ordered Sn0.75Si0.25O2 (No. 148) was studied in DFT-LDA, where its cell volume (hexagonal axes, 36 atoms) equals 352.6 Å³ and its volume per atom equals 9.794 Å³. Within optB86b-vdW, Mo2IrNi (No. 25) is found to have a cell volume (Z = 1) of 56.02 Å³ and a volume per atom of 14.01 Å³. Within PET-OMat-S+D3(BJ) (machine-learned potential), BiSbNb2Cl16 (No. 5) is found to have a cell volume of 1156 Å³ and a number of atoms in the cell of 40. Within DFT (PBE), Ho2Fe12P7 (No. 174) is found to have a cell volume (21 atoms) of 251.8 Å³. Within DFT-LDA, SnTiBr6 (No. 225) is found to have a cell volume (32 atoms) of 1214 Å³. Ca3BN3 (No. 123) was studied in HSE06 hybrid DFT, where its cell volume equals 102.6 Å³ and its number of atoms in the cell equals 7. Within TM, Bi4S5Te (No. 12) is found to have a cell volume of 588.4 Å³ and a number of formula units Z of 2. Re3Fe (No. 194) was studied in DFT (PBEsol), where its cell volume equals 107.6 Å³ and its number of atoms in the cell equals 8. Within PET-OMAD-S (machine-learned potential), ordered Hf0.5Zr0.5B2 (No. 191) is found to have a cell volume (6 atoms) of 59.52 Å³. Within SevenNet-0 (machine-learned potential), NiCu (No. 129) is found to have a cell volume of 45.50 Å³, a number of atoms in the cell of 4 and a volume per atom of 11.38 Å³. WSi2O7 (No. 3) was studied in r²SCAN+rVV10, where its cell volume (20 atoms) equals 300.2 Å³. Within r2SCAN meta-GGA, Sr3PbHf2O9 (No. 164) is found to have a cell volume (15 atoms) of 213.6 Å³. Within HSE06 hybrid DFT, PtVO4 (No. 109) is found to have a cell volume of 244.6 Å³ and a number of atoms in the cell of 24. Mg3ZnSe4 (No. 121) was studied in PET-MAD-S 1.6+D3(BJ) (machine-learned potential), where its cell volume equals 399.7 Å³ and its number of formula units Z equals 2. D022 Ni3Al was studied in r2SCAN meta-GGA, where its cell volume equals 87.98 Å³ and its number of formula units Z equals 2. Within r²SCAN+rVV10, Na2Be2GeSe (No. 25) is found to have a cell volume of 117.0 Å³, a number of atoms in the cell of 6 and a volume per atom of 19.50 Å³. Within DFT (PBEsol), Mo6RuNi (No. 200) is found to have a cell volume of 116.8 Å³, a number of formula units Z of 1 and a volume per atom of 14.60 Å³. Within r2SCAN meta-GGA, MgCdZnO3 (No. 156) is found to have a cell volume (Z = 1) of 79.56 Å³. Sr4SiGeO8 (Pc) was studied in rigid-ion Morse (force field), where its cell volume equals 422.9 Å³, its number of formula units Z equals 2 and its volume per atom equals 15.10 Å³. Cd4Al3GaAs4S4 (No. 160) was studied in r2SCAN meta-GGA, where its cell volume (hexagonal axes) equals 1146 Å³ and its number of formula units Z equals 3. Cs2UNp2S6 (C2/m) was studied in r²SCAN+rVV10, where its cell volume (22 atoms) equals 712.6 Å³. Within optB88-vdW, W2MoS3Se3 (No. 8) is found to have a cell volume of 356.3 Å³ and a number of formula units Z of 2. VNbO4 (No. 60) was studied in PET-OMat-S (machine-learned potential), where its cell volume equals 272.2 Å³ and its number of atoms in the cell equals 24. Within PET-OMAD-S (machine-learned potential), ScGa2AlN4 (No. 6) is found to have a cell volume of 189.1 Å³ and a number of formula units Z of 2. thortveitite (Sc2Si2O7) (C2/m) was studied in rigid-ion Morse (force field), where its cell volume equals 256.5 Å³ and its number of formula units Z equals 2. Within DFT (PBEsol), ZrScAl6 (No. 225) is found to have a cell volume of 538.9 Å³, a number of atoms in the cell of 32 and a volume per atom of 16.84 Å³. Within r2SCAN meta-GGA, Cs2CdI2Cl2 (No. 139) is found to have a cell volume (Z = 2) of 552.9 Å³. Pb8Zn3F22 (No. 7) was studied in r2SCAN meta-GGA, where its cell volume (Z = 2) equals 977.5 Å³. Sr4Ru2TaWO12 (No. 2) was studied in r2SCAN meta-GGA, where its cell volume (Z = 1) equals 250.0 Å³. MgSn2SSe2 (No. 164) was studied in PET-OMat-S (machine-learned potential), where its cell volume equals 148.5 Å³, its number of formula units Z equals 1 and its volume per atom equals 24.75 Å³. Ta6Mo (No. 12) was studied in r2SCAN meta-GGA, where its cell volume (Z = 2) equals 247.3 Å³. TbNi3Al9 (No. 155) was studied in DFT (PBE), where its cell volume (hexagonal axes) equals 1263 Å³ and its number of atoms in the cell equals 78.